DFT results

- Ca3BeV12O32 in No. 1: r2SCAN+U volume of the conventional unit cell 637.0 Å³, number of formula units Z 1
- CuPN2 in No. 131: PBE volume of the conventional unit cell (Z = 2) 86.64 Å³
- Au3TaTe4 in No. 111: r²SCAN volume of the conventional unit cell (Z = 1) 231.0 Å³
- RbNaHgSnTe4 in I-4: r²SCAN volume of the conventional unit cell (Z = 2) 622.9 Å³, volume per atom 38.93 Å³